Computed values

cubic InIrMgNi (F-43m, no. 216)
functional: DFT-r2SCAN
ΔE_hull: 51 meV per atom
cohesion energy: 4.24 eV per atom
density of states at the Fermi energy: 0.36 per eV per atom
band-structure Sommerfeld coefficient γ_band: 3.40 mJ/(mol K²)
density ρ: 10.61 g/cm^3
DFT+SOC formation energy: -0.256 eV per atom

monoclinic CuMg8Zn2 (C2/m, no. 12)
functional: DFT-r2SCAN
ΔE_hull: 53 meV per atom
cohesion energy: 1.89 eV per atom
density of states at the Fermi energy: 0.29 per eV per atom
band-structure Sommerfeld coefficient γ_band: 7.6 mJ/(mol K²)
density ρ: 3.02 g/cm^3

triclinic Cd(CH4N2S)2(SCN)2·2H2O (P-1, no. 2)
functional: r2SCAN+rVV10
S_vib(50 K): 61 J/(mol K)
S_vib(100 K): 162 J/(mol K)
S_vib(200 K): 336 J/(mol K)
S_vib(298 K): 473 J/(mol K)
S_vib(600 K): 780 J/(mol K)
S_vib(1000 K): 1058 J/(mol K)

tetragonal Ge2Ti3 (P4/mbm, no. 127)
functional: DFT-r2SCAN
ΔE_hull: 45 meV per atom
cohesion energy: 5.06 eV per atom
density of states at the Fermi energy: 0.66 per eV per atom
band-structure Sommerfeld coefficient γ_band: 7.80 mJ/(mol K²)
density ρ: 6.00 g/cm^3

Rh3Co5 (I-4m2)
functional: PBEsol+DMFT
coefficient of the T-linear term in the electronic heat capacity: 77.744 mJ/(mol K²)

TaNb2In (P4/mmm)
functional: DFT-r2SCAN
ΔE_hull: 38 meV per atom
cohesion energy: 5.84 eV per atom
density of states at the Fermi energy: 0.51 per eV per atom
band-structure Sommerfeld coefficient γ_band: 4.76 mJ/(mol K²)
density ρ: 10.74 g/cm^3
DFT+SOC formation energy: -0.038 eV per atom

monoclinic Al4Gd4O11 (Pm, no. 6)
functional: DFT-r2SCAN
S_vib(50 K): 21 J/(mol K)
S_vib(100 K): 80 J/(mol K)
S_vib(200 K): 217 J/(mol K)
S_vib(298 K): 342 J/(mol K)
S_vib(600 K): 623 J/(mol K)
S_vib(1000 K): 853 J/(mol K)

orthorhombic Ir2Mg8Ru (Immm, no. 71)
functional: DFT-r2SCAN
ΔE_hull: 71 meV per atom
cohesion energy: 3.33 eV per atom
density of states at the Fermi energy: 0.35 per eV per atom
band-structure Sommerfeld coefficient γ_band: 9.0 mJ/(mol K²)
density ρ: 5.89 g/cm^3
DFT+SOC formation energy: -0.206 eV per atom